With hybrid DFT (HSE06), we obtain for Y2PdAg (P4/mmm, tetragonal) a unit cell volume of 91.44 Å³ and a number of formula units Z of 1.
With DFT (PBEsol), we obtain for MoCo2CuAl4 (R-3m) a volume of the conventional unit cell (hexagonal axes, Z = 3) of 304.3 Å³ and a volume per atom of 12.68 Å³.
Calculations on BiAsSeTe2 (R3m, rhombohedral) with r2SCAN+D3(BJ) yield a unit cell volume (hexagonal axes, 15 atoms) of 441.8 Å³ and a volume per atom of 29.45 Å³.
Calculations on Mo3S2Se4 (P-3m1, trigonal) with r2SCAN+rVV10 yield a volume of the unit cell of 176.6 Å³, a number of atoms in the cell of 9 and a volume per atom of 19.62 Å³.
Calculations on VPdPt (Fddd, orthorhombic) with DFT (r2SCAN) yield a conventional cell volume (Z = 16) of 683.8 Å³.
Calculations on Ga3InNAs3 (Amm2) with DFT (r2SCAN) yield a cell volume of 336.0 Å³ and a number of atoms in the cell of 16.
Calculations on MnReO4 (Cm, monoclinic) with DFT (r2SCAN) yield a unit cell volume (Z = 4) of 260.6 Å³.
With DFT (PBEsol), we obtain for SnSi2Ge3 (P1, triclinic) a conventional cell volume (6 atoms) of 141.3 Å³.